Calculated properties

Q: What does HSE12 give for Rb2TeO2F4 (space group I4/m, no. 87) (-2.4% [001] uniaxial strain)?
A: The calculated energy gap is 5.84 eV.

Q: What does HSE give for IrLa5S4 (space group I4/m, no. 87)?
A: The calculated energy gap is 0.00 eV.

Q: What does r²SCAN give for Y2B4C (space group Immm, no. 71)?
A: The calculated energy gap is 0.00 eV.

Q: What does HSE give for InCrTaO6 (space group P42nm)?
A: The calculated energy gap is 1.82 eV.

Q: What does r2SCAN+rVV10 give for LiHfRhSn (space group F-43m)?
A: The calculated energy gap is 1.50 eV.

Task: estimate the HSE12s result for PbPt2Ti2Si (space group P-4m2, no. 115).
Answer: calculated energy gap 1.09 eV

Q: What does r²SCAN give for AlZn2Cu6 (space group C2/m, no. 12)?
A: The calculated energy gap is 0.00 eV.

Q: What does HSE give for Bi2AgS4 (space group Fd-3m, no. 227)?
A: The calculated energy gap is 0.00 eV.

Task: estimate the GGA-PBEsol result for BeK2RbCsAs2 (space group R3m, no. 160).
Answer: calculated energy gap 0.73 eV

Q: What does HSE give for Sb3O7 (space group Imma, no. 74)?
A: The calculated energy gap is 0.00 eV.

Q: What does r²SCAN give for Co2Mg3La9 (space group P-3m1, no. 164)?
A: The calculated energy gap is 0.00 eV.

Q: What does HSE give for V2ThEuO8 (space group I-4m2, no. 119)?
A: The calculated energy gap is 0.41 eV.